Computed values

compound, symmetry, system, method, remark, result, expt.
Bi5V3O15, P1, -, r2SCAN+U, -, B0 59 GPa, -
Pb6In10S21, C2/m, -, r2SCAN, -, "c-axis hole effective mass 0.96 m₀; b-axis hole mass mh,b 1.8 m₀; mh* (⊥ bc plane) 17 m₀", -
graphite (carbon), "P63/mmc, No. 194", -, BEEF-vdW, doubtful: it relaxed to a cell whose proportions differ from the given one's by over 8%, minimum optical phonon frequency ω_min at the Γ point (imaginary modes negative) 26.82 cm⁻¹, -
BaAuSeF, Cmme, "(110) surface, ending in half a plane of Au over BaSeF", r2SCAN, -, outward relaxation of surface Au atoms relative to the slab center -0.63 Å, -
BaCa2V2O8, "R-3, No. 148", -, GW (G₀W₀@r2SCAN), -, "theoretical smallest direct gap 6.23 eV; QP weight at the VBM 0.75; renormalisation factor Z at the conduction-band minimum 0.75; theoretical fundamental gap including spin–orbit effects 6.15 eV; theoretical direct gap Eg,dir with spin-orbit coupling included 6.23 eV", -
Hf2N2O, C2/m, -, HSE06, -, E_f -2.25 eV/atom, -
YIrPtGe2, "P4/nmm, No. 129", -, r2SCAN, "metallic, and in good metals electrons carry most of the heat", ratio of bulk modulus to shear modulus 3.10; longitudinal wave velocity 4.47 km s⁻¹; sound velocity vT (shear mode) 2.12 km s⁻¹; average sound speed v_avg 2.39 km s⁻¹; T_Debye 271 K; minimum lattice thermal conductivity 0.71 W/m-K, -
Fe3(SO4)4·2H2O, "P21/c, No. 14", -, r2SCAN+U, -, linear pressure coefficient of Eg -0.1 meV/GPa; theoretical dE_g/d ln V 0.00 eV; theoretical change in the smallest direct energy gap per unit volumetric strain 0.00 eV; logarithmic volume derivative of the magnetic moment 0.01; bulk modulus of elasticity 54.1 GPa, -
RbSc2Br6, "C2/m, No. 12", -, r2SCAN+rVV10, -, E_f -1.91 eV/atom, -
SrTiF5, "C2/c, No. 15", 6 GPa, PBEsol, -, maximum site-projected spin moment 0.717 μ_B, -
CsCl-type cesium iodide, -, -, r2SCAN+D4, -, C33 25.1 GPa; C44 7.3 GPa; C66 7.3 GPa, "C44 6.2 GPa (single crystal, 298 K, adiabatic)"
KNaPbF6, "P-31c, No. 163", -, r2SCAN shifted to the HSE06 gap, -, direct absorption onset at α = 1 μm⁻¹ 6.04 eV; theoretical absorption onset energy minus bandgap 0.20 eV; direct absorption onset at α = 10 μm⁻¹ 6.28 eV; α_direct at λ = 589 nm 0.00 per μm; η_max of an ideal 0.5 μm thick solar cell (direct transitions only) 0.0 %, -
Na3Ba3AsSb2, "P-62m, No. 189", "(10-10) slab, 21.6-Å-thick slab", BEEF-vdW, doubtful: it includes the strain energy of another functional's geometry, E_surf 0.59 J/m², -
SrMgB2O5, "P21/c, No. 14", "Sr-on-Mg antisite (Sr(Mg)), Δμ at the growth limit of lowest defect ΔHf", r2SCAN with HSE06 band edges, further charges may be stable, formation energy at the VBM for charge state 0 1.99 eV; formation energy at the VBM for charge state -1 8.12 eV; formation energy at the VBM for charge state -2 14.14 eV, -
Rh2MnAl, "Fm-3m, No. 225", "(110) slab, outermost layer Rh2MnAl, subsurface Rh2MnAl", r2SCAN, -, E_surf 2.10 J/m², -
Ba2UN3, "Cmme, No. 67", -, r2SCAN, -, net magnetization 0.00 μ_B/atom, -